DFT results

Q: What does r²SCAN+rVV10 give for C₄H₁₀Cl₂N₂NiO₂ (P2₁/c)?
A: The effective density of valence states at 300 K is 2.9e+20 per cm³, the distance to the next valence band of its spin is 0.00 eV and the distance to the valence top of the other spin is 0.05 eV.

Task: estimate the r²SCAN result for Mn₂AlCr₃Se₈ (R3̄m).
Answer: effective density of valence states at 300 K 4.8e+19 per cm³, distance to the next valence band of its spin 0.00 eV and distance to the valence top of the other spin 1.01 eV

Q: What does r²SCAN+rVV10 give for TlPuGeS4 (P-1)?
A: The effective density of valence states at 300 K is 7e+20 per cm³, the distance to the next valence band of its spin is 0.05 eV and the distance to the valence top of the other spin is 0.96 eV.

Q: What does r²SCAN give for Gd(SO₃)F (P2₁/m)?
A: The effective density of valence states at 300 K is 3.5e+20 per cm³, the distance to the next valence band of its spin is 0.00 eV and the distance to the valence top of the other spin is 0.03 eV.

Task: estimate the r²SCAN result for MnIn₂PuO₈ (Cmmm).
Answer: effective density of valence states at 300 K 4.7e+19 per cm³, distance to the next valence band of its spin 0.06 eV and distance to the valence top of the other spin 0.50 eV

Task: estimate the r²SCAN+U result for Ca(VO)₂(PO₄)₂·4H₂O (P1).
Answer: effective density of valence states at 300 K 2.7e+20 per cm³, distance to the next valence band of its spin 0.11 eV and distance to the valence top of the other spin 1.48 eV

Task: estimate the r²SCAN+rVV10 result for Tl₂Sc₂USe₆ (C2/m).
Answer: effective density of valence states at 300 K 7.6e+19 per cm³, distance to the next valence band of its spin 0.06 eV and distance to the valence top of the other spin 0.35 eV

Q: What does r²SCAN give for Ac₆TcO₁₂ (R3̄)?
A: The effective density of valence states at 300 K is 1.1e+20 per cm³, the distance to the next valence band of its spin is 1.18 eV and the distance to the valence top of the other spin is 1.28 eV.

Task: estimate the r²SCAN+U result for Zr₃VF₁₅ (R3̄c).
Answer: effective density of valence states at 300 K 2.6e+21 per cm³, distance to the next valence band of its spin 0.00 eV and distance to the valence top of the other spin 2.94 eV

Task: estimate the r²SCAN+rVV10 result for CsBiCuCl6 (C2).
Answer: effective density of valence states at 300 K 9.1e+20 per cm³, distance to the next valence band of its spin 0.00 eV and distance to the valence top of the other spin 0.01 eV

Task: estimate the r²SCAN+rVV10 result for Gd₂Cl₅ (P2₁/m).
Answer: effective density of valence states at 300 K 1.1e+20 per cm³ and distance to the next valence band of its spin 0.00 eV

Task: estimate the r²SCAN result for CaBi7Ti6O24 (P1).
Answer: effective density of valence states at 300 K 1.3e+20 per cm³, distance to the next valence band of its spin 0.42 eV and distance to the valence top of the other spin 0.44 eV

Q: What does r²SCAN+U+rVV10 give for C₁₀H₂₀MnO₁₂ (P1̄)?
A: The effective density of valence states at 300 K is 2.1e+20 per cm³, the distance to the next valence band of its spin is 0.26 eV and the distance to the valence top of the other spin is 0.02 eV.

Q: What does r²SCAN+rVV10 give for CrSiTe3 (R-3)?
A: The effective density of valence states at 300 K is 5e+19 per cm³, the distance to the next valence band of its spin is 0.00 eV and the distance to the valence top of the other spin is 0.11 eV.

Task: estimate the r²SCAN result for Na₃MnTi₂Se₆ (P1̄).
Answer: effective density of valence states at 300 K 1.2e+20 per cm³, distance to the next valence band of its spin 0.26 eV and distance to the valence top of the other spin 0.66 eV

Q: What does r²SCAN give for EuVO2(SeO3)2 (P-1)?
A: The effective density of valence states at 300 K is 3.1e+20 per cm³, the distance to the next valence band of its spin is 0.01 eV and the distance to the valence top of the other spin is 0.17 eV.